{"formula": "In2IrSr6", "sg": "P21/c", "xc": "DFT-r2SCAN", "highest nuclear quadrupole resonance frequency of indium [MHz]": 15.5}
{"formula": "CuNi2Fe", "sg": "Pmmm", "xc": "DFT-r2SCAN", "main component V_zz of the EFG tensor at Fe [×10²¹ V/m²]": -1.88, "(V_xx − V_yy)/V_zz at the Fe site": 0.90, "main component V_zz of the EFG tensor at Ni [×10²¹ V/m²]": 0.27, "(V_xx − V_yy)/V_zz at the Ni site": 0.06, "abs(C_Q) for Ni [MHz]": 1.07, "highest nuclear quadrupole resonance frequency of nickel [MHz]": 0.536}
{"formula": "Nb5Te4", "sg": "I4/m", "xc": "DFT-r2SCAN", "plasma frequency ω_p [eV]": 2.72, "Fermi velocity v_F (rms) [×10⁵ m/s]": 3.38, "product of electrical resistivity ρ and carrier mean free path λ [×10⁻¹⁶ Ω m²]": 24.3, "ω_p,min [eV]": 2.47, "maximum plasma energy ħω_p [eV]": 3.16, "resistivity scaling figure of merit ρλ for the best axis [×10⁻¹⁶ Ω m²]": 16.6}
{"formula": "Ga4HgSb4Te", "sg": "R3m", "case": "(11-20)-oriented surface, 8.7 Å film", "xc": "optPBE-vdW", "E_vac − E_VBM [eV]": 4.8}
{"formula": "IrFeYGe2", "sg": "I-4m2", "xc": "DFT-HSE06", "theoretical E_g [eV]": 0.0}
{"formula": "Ca3C3Se", "sg": "P-6m2", "xc": "DFT-r2SCAN", "stiffness coefficient c11 [GPa]": 115, "stiffness coefficient c12 [GPa]": 64.0, "stiffness coefficient c13 [GPa]": 19.6, "stiffness coefficient c33 [GPa]": 136, "stiffness coefficient c44 [GPa]": 29.0}
{"formula": "Al4P3Bi", "sg": "I-42m", "xc": "PBEsol+D3(BJ)", "remark": "doubtful", "hole effective mass (harmonic mean over directions) [m_e]": 0.276}
{"formula": "ThSi2-type YSi2", "sg": "I41/amd", "case": "Si migration by the vacancy mechanism, path: the easiest", "xc": "r2SCAN on a learned potential's paths", "diffusion energy barrier [eV]": 0.10}
{"formula": "RbPbRhF6", "sg": "Imma", "xc": "DFT-r2SCAN", "hull distance [meV/atom]": 33, "cohesion energy [eV/atom]": 3.94, "mass density [g/cm^3]": 5.43, "energy of formation including the spin-orbit interaction [eV/atom]": -2.316}
{"formula": "Al3CuLa", "sg": "I-4m2", "xc": "DFT-r2SCAN", "nearest-neighbour Al–Al distance [Å]": 2.57, "minimum Cu–Al interatomic distance [Å]": 2.57, "minimum La–Al interatomic distance [Å]": 3.29}
{"formula": "Cu2CoY8", "sg": "C2/m", "xc": "DFT-r2SCAN", "volume dependence of the magnetic moment, ∂ln m/∂ln V": 1.27, "bulk modulus [GPa]": 51.6}
{"formula": "SnGaCa", "sg": "P63/mmc", "xc": "DFT-r2SCAN", "Ca 3d projected DOS at the Fermi level (states/eV per Ca atom)": 0.089, "Ga 4s projected DOS at the Fermi level (states/eV per Ga atom)": 0.045, "Ga 4p projected DOS at the Fermi level (states/eV per Ga atom)": 0.043, "Sn 5s projected DOS at the Fermi level (states/eV per Sn atom)": 0.012, "Sn 5p projected DOS at the Fermi level (states/eV per Sn atom)": 0.072}
{"formula": "Ca2BaSb2", "sg": "P-3m1", "case": "at 600 K", "xc": "r2SCAN+rVV10", "upper cut-off frequency enclosing 50% of the integrated spectral thermal conductivity κ(ω) for 100 nm grains [1/cm]": 49, "upper cut-off frequency enclosing 90% of the integrated spectral thermal conductivity κ(ω) for 100 nm grains [1/cm]": 78}
{"formula": "Bi2ErO4Cl", "sg": "P4/mmm", "case": "positive charge carriers (holes)", "xc": "r2SCAN+SOC", "thermopower S with 1e+18 carriers/cm³ at 600 K [μV/K]": 693, "thermopower S with 1e+19 carriers/cm³ at 600 K [μV/K]": 496, "thermopower S with 1e+20 carriers/cm³ at 600 K [μV/K]": 303, "thermopower S with 1e+21 carriers/cm³ at 600 K [μV/K]": 144}
{"formula": "TiSc2O5", "sg": "Cmc21", "xc": "DFT-r2SCAN", "root-mean-square displacement of oxygen atoms along a at 298 K [Å]": 0.094, "root-mean-square displacement of oxygen atoms along b at 298 K [Å]": 0.073, "√⟨u_c²⟩ of O at 298 K [Å]": 0.071}
{"formula": "Cr3C2", "sg": "Cmcm", "case": "+2.4% uniaxial strain along [010]", "xc": "TPSS", "D(E) averaged from about 0.2 eV below to about 0.2 eV above E_F [states/eV per atom]": 0.713}